Calculated properties

Formula; Space group; Functional; Remark; −ΔE_rxn with H2O(s) [eV per molecule]
USeS; P4/nmm; DFT (r2SCAN); the crystal is unstable; 0.53